First-principles data

* Sn2GeSi7 in #44: PBEsol softest optical mode frequency at q = 0 (negative if unstable) 53.57 1/cm, mean linear expansion coefficient α at 300 K 2.515 10⁻⁶/K, macroscopic Grüneisen parameter at 300 K 0.374, C_p(300 K) 213.6 J/(mol K), entropy S at T = 298.15 K 264.7 J/(mol K)
* amorphous W45Al25Hf15Si15: r2SCAN (remark: a learned potential made the glass; some cells are partly ordered) electronic DOS g(E_F) 0.49 per eV per atom, noninteracting Sommerfeld coefficient 1.4 ×10⁻⁴ k_B/K per atom
* Ni2IrPt5 in #55: r2SCAN energy above the convex hull 51 meV atom⁻¹, cohesive energy per atom 5.65 eV per atom, electronic DOS g(E_F) 1.10 per eV per atom, bare Sommerfeld coefficient 20.72 mJ/(mol K²), volumetric mass density 18.87 g cm⁻³, formation energy E_f calculated with spin–orbit coupling (SOC) -0.039 eV per atom
* FeNiAl5 in #38: r2SCAN energy above the convex hull 44 meV atom⁻¹, cohesive energy per atom 4.22 eV per atom, electronic DOS g(E_F) 0.19 per eV per atom, bare Sommerfeld coefficient 3.15 mJ/(mol K²), volumetric mass density 4.31 g cm⁻³
* Ca3Fe2Sn7 in Cmmm: r2SCAN energy above the convex hull 149 meV atom⁻¹, cohesive energy per atom 3.46 eV per atom, electronic DOS g(E_F) 0.53 per eV per atom, bare Sommerfeld coefficient 15.0 mJ/(mol K²), volumetric mass density 5.86 g cm⁻³, formation energy E_f calculated with spin–orbit coupling (SOC) -0.263 eV per atom
* AgAu5Zn2 in #71: r2SCAN energy above the convex hull 50 meV atom⁻¹, cohesive energy per atom 2.97 eV per atom, electronic DOS g(E_F) 0.28 per eV per atom, bare Sommerfeld coefficient 5.20 mJ/(mol K²), volumetric mass density 15.03 g cm⁻³, formation energy E_f calculated with spin–orbit coupling (SOC) -0.112 eV per atom
* Sr2AgGaN in #11: r2SCAN energy above the convex hull 79 meV atom⁻¹, cohesive energy per atom 3.33 eV per atom, electronic DOS g(E_F) 0.44 per eV per atom, bare Sommerfeld coefficient 5.15 mJ/(mol K²), volumetric mass density 5.03 g cm⁻³
* AgVO3 in R-3: r2SCAN S_vib(50 K) 12.5 J/(mol K), S_vib(100 K) 36.0 J/(mol K), S_vib(200 K) 79.0 J/(mol K), S_vib(298 K) 114.5 J/(mol K), S_vib(600 K) 189.5 J/(mol K), S_vib(1000 K) 250.5 J/(mol K)